{"formula": "La₂NbRh₃As₄", "sg": "P-4m2, no. 115", "xc": "r2SCAN", "mean atoms-in-molecules (AIM) basin volume for La [Å3]": 21.3, "mean atoms-in-molecules (AIM) basin volume for Nb [Å3]": 16.6, "mean atoms-in-molecules (AIM) basin volume for Rh [Å3]": 19.2, "mean atoms-in-molecules (AIM) basin volume for As [Å3]": 19.2}
{"formula": "Ag2AlIn", "sg": "R3m", "xc": "PBEsol", "elastic tensor component C13 [GPa]": 55.58, "elastic tensor component C33 [GPa]": 110.2, "elastic tensor component C44 [GPa]": 14.95, "direction-averaged Drude plasma frequency [eV]": 7.769, "Drude plasma frequency for light polarized in the basal plane [eV]": 8.026, "ω_p ∥ c [eV]": 7.229}
{"formula": "Mg₃HgS₄", "sg": "P-43m, no. 215", "case": "at a pressure of 3 GPa", "xc": "GW (G0W0 from PBE)", "theoretical minimum direct band gap [eV]": 3.389}
{"formula": "TiPt₉Ga₂", "sg": "P4/mmm, no. 123", "xc": "r2SCAN", "optical reflectivity R at 450 nm [%]": 63, "optical reflectivity R at 550 nm [%]": 63, "optical reflectivity R at 633 nm [%]": 60, "optical reflectivity R at 650 nm [%]": 60}
{"formula": "Mg₃Zn₄O₇", "sg": "C2, no. 5", "case": "neutral vacancy on the Mg sublattice (site 2 of 2), supercell size: 28 atoms", "xc": "PBEsol", "total spin magnetic moment of the cell [μB]": 2, "largest local spin magnetic moment μ_spin [μB]": 0.311}
{"formula": "Mg₂CoAs₂O₈", "sg": "P-1, no. 2", "xc": "PBEsol+SOC", "magnetic moment [μB per atom]": 0.2}
{"formula": "Co2O(PO4)", "sg": "I41/amd", "xc": "r2SCAN+U", "magnetic moment [μB per atom]": 0.0}
{"formula": "K₂PdS₂", "sg": "Immm, no. 71", "xc": "HSE06", "theoretical smallest valence-to-conduction band separation at the same k-point [eV]": 2.82}
{"formula": "Sr₂Ca₃LaTe₆", "sg": "C2/m, no. 12", "xc": "r2SCAN+rVV10", "elastic constant C46 [GPa]": -6.3}
{"formula": "Y₃CuSiS₇", "sg": "P6₃, no. 173", "case": "vacancy on the Y sublattice, in the growth limit that most favours this defect", "xc": "r2SCAN with HSE06 band edges", "remark": "further charges may be stable", "defect formation energy at the valence band maximum (q = +3) [eV]": 1.75, "defect formation energy at the valence band maximum (q = +1) [eV]": 1.96, "defect formation energy at the valence band maximum (q = 0) [eV]": 3.23, "defect formation energy at the valence band maximum (q = -1) [eV]": 3.29, "defect formation energy at the valence band maximum (q = -2) [eV]": 3.94, "defect formation energy at the valence band maximum (q = -3) [eV]": 5.29}
{"formula": "Sr₂CaP₂", "sg": "Ibam, no. 72", "case": "Li replacing Sr, in the growth limit that most favours this defect", "xc": "r2SCAN+rVV10 with HSE06 band edges", "defect formation energy at the valence band maximum (q = +1) [eV]": 1.70, "defect formation energy at the valence band maximum (q = -1) [eV]": 2.52}
{"formula": "Ba8Bi4O3", "sg": "I4/mmm", "xc": "r2SCAN+rVV10", "elastic constant C11 [GPa]": 61.1, "elastic constant C12 [GPa]": 35.7, "elastic constant C13 [GPa]": 18.0, "elastic constant C33 [GPa]": 50.8, "elastic constant C44 [GPa]": 10.5, "elastic constant C66 [GPa]": 28.8}
{"formula": "Pt₂CuIn", "sg": "P4/mmm, no. 123", "xc": "HSE06", "lowest optical phonon frequency at Γ (imaginary shown as negative) [cm^-1]": 102.5}
{"formula": "Pd₈CuGa₂", "sg": "Immm, no. 71", "xc": "r2SCAN", "nearest-neighbour bond length d(Pd–Ga) [Å]": 2.57, "nearest-neighbour bond length d(Pd–Cu) [Å]": 2.62}
{"formula": "TiCr₂B₄", "sg": "Immm, no. 71", "xc": "MACE-MPA-0 (machine-learned potential)", "formation energy [eV/atom]": -0.7}
{"formula": "YSi (010)/Sb (0001)", "xc": "r2SCAN+rVV10", "ideal work of separation [J/m²]": 1.22, "minimum atom–atom distance between film and substrate [Å]": 2.68, "work function difference (YSi minus Sb) [eV]": -1.76}
{"formula": "K₂PuS₃", "sg": "C2/m, no. 12", "xc": "r2SCAN+rVV10", "nearest-neighbour bond length d(Pu–S) [Å]": 2.71, "nearest-neighbour bond length d(K–S) [Å]": 3.02}
{"formula": "Ca₂IrGa₃", "sg": "P6₃/mmc, no. 194", "xc": "r2SCAN", "shear modulus of elasticity [GPa]": 57.7, "Young's modulus [GPa]": 141, "Poisson ratio": 0.22, "density [g/cm3]": 7.07, "B [GPa]": 82.5, "universal anisotropy": 0.21}
{"formula": "Na₂CaNbF₈", "sg": "I-4m2, no. 119", "xc": "r2SCAN", "hole effective density of states (Nv) at 300 K [cm^-3]": 1.7e+21}
{"formula": "TaN (10-11) [P-62m]/Mo (110)", "xc": "r2SCAN+rVV10", "ideal work of separation [J/m²]": 4.00, "minimum atom–atom distance between film and substrate [Å]": 1.96, "work function difference (TaN minus Mo) [eV]": -0.621}
{"formula": "Sr2Ni4ZnAs3", "sg": "P-4m2", "xc": "r2SCAN", "Sr 4d PDOS at E_F (states/eV/Sr atom)": 0.37, "Ni 3d PDOS at E_F (states/eV/Ni atom)": 0.74, "Zn 3d PDOS at E_F (states/eV/Zn atom)": 0.009, "As 4s PDOS at E_F (states/eV/As atom)": 0.024, "As 4p PDOS at E_F (states/eV/As atom)": 0.42}
{"formula": "SrPbAc₂O₆", "sg": "R3, no. 146", "xc": "r2SCAN", "energy above the hull (EAH) [meV atom⁻¹]": 49, "crystal binding energy relative to isolated atoms [eV/atom]": 5.60, "density [g/cm3]": 8.17, "formation energy per atom including spin-orbit coupling [eV/atom]": -2.704}
{"formula": "Sm₂Mo₂O₇", "sg": "I4₁/a, no. 88", "xc": "r2SCAN+U", "remark": "4f levels left out", "theoretical smallest valence-to-conduction band separation at the same k-point [eV]": 1.21}
{"formula": "InMoO₃", "sg": "P2₁/m, no. 11", "xc": "r2SCAN+U+rVV10", "bulk modulus K [GPa]": 90}
{"formula": "Mg₂Zn₃S₅", "sg": "Imm2, no. 44", "xc": "r2SCAN", "theoretical E_gap [eV]": 3.1}
{"formula": "BeZnSeTe", "sg": "P2221", "xc": "HSE06", "total energy with respect to the Pmm2-ordered phase [meV atom⁻¹]": -1.200}
{"formula": "HfPdPt", "sg": "I4mm, no. 107", "xc": "r2SCAN", "ħω_p [eV]": 4.56, "RMS Fermi velocity [×10⁵ m/s]": 5.03, "ρ_0 × λ [×10⁻¹⁶ Ω m²]": 13.1, "lowest Drude plasma frequency [eV]": 3.98, "ħω_p (max) [eV]": 4.82, "electrical resistivity times electron mean free path (ρ·λ) for transport along the best axis [×10⁻¹⁶ Ω m²]": 12.4}
{"formula": "LaBiO3", "sg": "R3c", "xc": "r2SCAN with spin–orbit coupling", "valence-band spin-splitting energy [meV]": 5, "spin-orbit-induced spin splitting in the conduction band [meV]": 280, "CB spin-splitting coefficient α [eV Å]": 1.2}
{"formula": "Zr5TiN6", "sg": "C2/m", "xc": "r2SCAN", "cell volume per atom [Å³ per atom]": 12}
{"formula": "La₃Cu₄Ag₂", "sg": "C2/m, no. 12", "xc": "r2SCAN", "interband contribution to ε_2 at 0.5 eV": 50, "interband contribution to ε_2 at 0.75 eV": 47, "interband contribution to ε_2 at 1 eV": 55, "interband contribution to ε_2 at 1.25 eV": 40, "interband contribution to ε_2 at 1.5 eV": 18, "interband contribution to ε_2 at 2 eV": 6.6}
{"formula": "WRh6Sn", "sg": "P4/mmm", "xc": "r2SCAN", "V_zz(W) [×10²¹ V/m²]": 1.11, "η of the EFG at W": 0.00, "V_zz(Sn) [×10²¹ V/m²]": 3.99, "η of the EFG at Sn": 0.00}
{"formula": "Zr₈N₇", "sg": "P4/mmm, no. 123", "xc": "r2SCAN", "Allen-Dynes logarithmic average frequency ω_ln calculated with the r2SCAN functional [meV]": 27.4, "clean-limit London penetration depth (r2SCAN) [nm]": 52, "clean-limit coherence length [nm]": 79, "r2SCAN superconducting gap anisotropy on the Fermi surface [%]": 42, "λ⟨ω²⟩ (r2SCAN) [meV²]": 892}